Simulation summary

Task: estimate the DFT (r2SCAN) result for Ni6PdPt (space group P4/mmm).
Answer: shear modulus 85.9 GPa, Young's modulus 226 GPa, Poisson ratio 0.32, density 11.5 g/cm³, hydrostatic bulk modulus 205 GPa and universal anisotropy index 0.50

Task: estimate the r2SCAN+rVV10 result for Ag<sub>2</sub>PbMgCl<sub>6</sub> (space group R3).
Answer: mean Bader charge (Ag) 0.62 e, mean Bader charge (Pb) 1.35 e, mean Bader charge (Mg) 1.74 e and mean Bader charge (Cl) -0.72 e

Task: estimate the r2SCAN+SOC result for Sr<sub>5</sub>Sn<sub>3</sub> (space group I4/mcm) (remark: The undoped crystal's own electrons and holes change the coefficient by 10 μV/K or more up to 10²¹ per cm³ at 300 K, up to 10²¹ at 600 K and up to 10²¹ at 900 K, and the second set's often at heavier doping and lower temperature too. Those values, of which some even have their sign reversed, hang on the overlap, and on giving electrons and holes the same relaxation time. r2SCAN can close a real gap. HSE06 gives these bands no gap).
Answer: undoped carriers of each sign (300 K) 8.5e+19 per cm³, undoped carriers of each sign (600 K) 2e+20 per cm³ and undoped carriers of each sign (900 K) 3.6e+20 per cm³

Q: What does DFT (r2SCAN) give for Tl2SrCr2O8 (space group R-3m)?
A: The elastic constant (C11) is 51.2 GPa, the elastic constant (C12) is 44.0 GPa, the elastic constant (C13) is 27.2 GPa, the elastic constant (C33) is 61.0 GPa, the elastic constant (C44) is 13.0 GPa and the elastic constant (C14) is 3.1 GPa.

Q: What does r2SCAN with HSE06 band edges give for interstitial Sn in tetragonal SrSnO3 (space group I4/mcm) (remark: further charges may be stable)?
A: The transition level above valence band (+4/+2) is 2.13 eV, the transition level below conduction band (+4/+2) is 1.35 eV, the transition level above valence band (+2/+1) is 3.42 eV, the transition level below conduction band (+2/+1) is 0.05 eV, the transition level above valence band (+1/0) is 3.46 eV and the transition level below conduction band (+1/0) is 0.01 eV.

Q: What does r2SCAN+rVV10 give for NpHIBr (space group R3m)?
A: The volume is 26.0 Å³/atom.

Q: What does DFT (r2SCAN) give for BaMn2AsP (space group I4mm)?
A: The electron mass (in the ab plane) is 0.27 m_e and the electron mass (along c) is 1.0 m_e.

Task: estimate the hybrid DFT (HSE06) result for a neutral calcium vacancy (site 3 of 3) in Ba<sub>5</sub>Sr<sub>2</sub>Ca<sub>5</sub> (space group C2/m) (supercell of 36 atoms).
Answer: density of states within about 0.4 eV of the Fermi level 1.222 states/eV per atom

Q: What does r2SCAN+U give for Li<sub>2</sub>FeF<sub>5</sub> (space group C2/c)?
A: The hole mass (along b) is 13 m_e and the hole mass (along [101]) is 28 m_e.

Task: estimate the hybrid DFT (HSE06) result for Br substituting for I (next to 1 In, 3 K and 2 Na) in K2NaInI4 (space group P2/m) (12.5% Br).
Answer: lattice constant a 8.438 Å, lattice constant b 4.905 Å, lattice constant c 8.527 Å, mean distance from the doped site to its 6 nearest neighbours 3.371 Å and change in volume per atom -1.988 %

When MnSb (P63/mmc) is measured, the saturation moment per atom is 1.75 μB.
Task: estimate the DFT (r2SCAN) result for MnSb (space group Pmma).
Answer: net moment 0.00 μB/atom

Q: What does DFT (r2SCAN) give for TaNbW2 (space group P4/mmm)?
A: The states at the Fermi level is 0.70 per eV per atom.

Task: estimate the hybrid DFT (HSE06) result for Bi<sub>6</sub>O<sub>5</sub>F<sub>8</sub> (space group P2<sub>1</sub>/c).
Answer: calculated least direct gap 4.40 eV

Task: estimate the r2SCAN+rVV10 result for a (110) slab of ZnMnAl<sub>4</sub>Se<sub>8</sub> (space group P-4) (terminated by ZnAlSe<sub>2</sub> (out of ZnMnAl<sub>2</sub>Se<sub>4</sub>), with Al<sub>2</sub>Se<sub>4</sub> beneath, from the bulk band edges).
Answer: surface electron affinity 3.93 eV

Q: What does DFT (r2SCAN) give for glassy Zr<sub>4</sub>B (remark: a learned potential made the glass)?
A: The harmonic heat capacity (100 K) is 0.199 J/(g K), the harmonic heat capacity (150 K) is 0.247 J/(g K), the harmonic heat capacity (200 K) is 0.273 J/(g K), the harmonic heat capacity (250 K) is 0.289 J/(g K), the harmonic heat capacity (300 K) is 0.300 J/(g K) and the harmonic heat capacity (400 K) is 0.312 J/(g K).

Q: What does r2SCAN and r2SCAN+rVV10 give for Y2TeS2 (space group Immm)?
A: The highest polar longitudinal frequency is 367 cm-1.

Task: estimate the r2SCAN+rVV10 result for ordered Mg<sub>0.5</sub>Hg<sub>0.5</sub>Se (space group R3m).
Answer: electron mass (in the ab plane) 0.076 m_e and electron mass (along c) 0.13 m_e

Task: estimate the r2SCAN with HSE06 band edges result for S on Ga's site in Ag2GaBS4 (space group I-4).
Answer: unpaired electrons (charge +1) 0.00, unpaired electrons (charge 0) 1, unpaired electrons (charge -1) 0.00, unpaired electrons (charge -2) 1 and unpaired electrons (charge -3) 0.00

Task: estimate the vdW-DF result for HfRuI<sub>2</sub>Br<sub>4</sub> (space group C2/m) (remark: doubtful: the cell and its end members may not have kept one structure).
Answer: energy of mixing from HfRuI6 and HfRuBr6 in the P-31m structure 2.391 meV/atom

Task: estimate the DFT (r2SCAN) result for SrRh<sub>2</sub>Bi<sub>2</sub> (space group P2<sub>1</sub>/m).
Answer: bulk modulus 86 GPa

Q: What does r2SCAN+rVV10 with HSE06 band edges give for CaAgP(10-10) on top of rhombohedral MoS<sub>2</sub>(0001)?
A: The valence offset (film less substrate) is 1.16 eV and the conduction offset (film less substrate) is -0.11 eV.

Q: What does DFT (r2SCAN) give for TaCoB (space group P21/m)?
A: The states at the Fermi level per eV per atom of its element (Ta 5d) is 0.29, the states at the Fermi level per eV per atom of its element (Co 3d) is 0.62 and the states at the Fermi level per eV per atom of its element (B 2p) is 0.13.

Q: What does DFT (r2SCAN) give for YCoAlGa (space group Cmc21)?
A: The volume is 17.4 Å³/atom.

Q: What does DFT (r2SCAN) give for RuV<sub>3</sub>S<sub>6</sub> (space group P6<sub>3</sub>22)?
A: The elastic constant (C11) is 177 GPa, the elastic constant (C12) is 22.7 GPa, the elastic constant (C13) is 39.7 GPa, the elastic constant (C33) is 164 GPa and the elastic constant (C44) is 86.7 GPa.